Computed values

| formula | symmetry | method | result |
|---|---|---|---|
| BaCuBS3 | No. 12 | r2SCAN | m_e*[010] 0.25 mₑ; electron effective mass at 11° from c* 2.2 mₑ; electron effective mass along a direction 11° from [100] 2.7 mₑ |
| AlCrF6 | R-3 | r²SCAN+U | m_e* in the ab plane 6.3 mₑ; effective electron mass in the c direction 3.7 mₑ |
| Sr2ScAlS5 | No. 36 | r2SCAN | electron effective mass along the a axis 0.39 mₑ; effective electron mass in the c direction 0.73 mₑ; m_e*[010] 2.6 mₑ |
| Cs2Al2O(PO4)2 | No. 2 | r2SCAN | effective mass of electrons (10° from the normal to the a–c plane) 0.43 mₑ; electron m* at 11° relative to [10−1] 0.48 mₑ; CB effective mass m_e* at 33° from the a* direction 0.49 mₑ |